Compound; Symmetry; Theory; Result
RbEuBi; P4/nmm, #129; r2SCAN+rVV10; "cell volume 268.6 Å³; number of atoms in the cell 6"
NaCl-type scandium monoarsenide; -; r2SCAN; "volume of the unit cell 164.1 Å³; number of formula units Z 4"
Mn8CN; Fm-3m, #225; SevenNet-l3i5 (machine-learned potential); unit-cell volume (40 atoms) 437.7 Å³
ScMnFeSi2; I-4m2, #119; r2SCAN; "cell volume V 143.4 Å³; number of atoms in the cell 10"
ZnBi2F8; C2/m, #12; SevenNet-l3i5 (machine-learned potential); unit cell volume (Z = 2) 327.3 Å³
cadmium aluminum sulfide; I4/m, #87; PET-OMat-S (machine-learned potential); unit cell volume (14 atoms) 340.6 Å³
TiW; Pm-3m, #221; PBEsol; volume of the conventional unit cell (Z = 1) 30.99 Å³
ScBe4B; P6/mmm; r2SCAN; "volume of the unit cell (12 atoms) 116.0 Å³; volume per atom 9.670 Å³"
KTe2O6; Fd-3m; PBE; "unit cell volume (Z = 8) 1159 Å³; volume per atom 16.10 Å³"
Sr3Tm2Si5; Cmcm; r2SCAN; unit cell volume (Z = 4) 981.6 Å³
AgTlTe2; I-42d; PET-MAD-S 1.6 (machine-learned potential); "cell volume V 561.3 Å³; number of formula units Z 4; volume per atom 35.08 Å³"
YLuTi2O7; C2; r2SCAN; "cell volume (Z = 2) 319.5 Å³; volume per atom 14.52 Å³"